Computed values

tetragonal gold tin silicide Au5SnSi (P4/mmm)
functional: DFT-r2SCAN
number of electrons in occupied 3p states per Si atom: 3.1
band center ε_3p − EF of occupied Si states: -4.89 eV

tetragonal intermetallic Zr2Ni2Zn (P4/mbm)
functional: DFT-r2SCAN
unscreened free-carrier plasma energy ħω_p: 3.82 eV
lowest bare plasma energy over all polarisations: 3.37 eV
lowest volume plasmon energy Ep: 15.14 eV
solar absorptance αs (opaque): 40 %
visible light transmittance of a 10 nm film: 22 %
width of the energy range where the principal components of Re ε differ in sign: 0.00 eV

tetragonal intermetallic YRh2Ga2 (I4/mmm)
functional: DFT-r2SCAN
ratio of absorption cross-section to particle volume for a small sphere suspended in water at wavelengths of 400 to 700 nm: 22 μm²/μm³
ratio of absorption cross-section to particle volume for a small sphere suspended in water at wavelengths of 700 to 1350 nm: 6.3 μm²/μm³

LiSr3NbO6 (R-3c)
functional: DFT-r2SCAN
splitting of the top two valence bands: 0.00 eV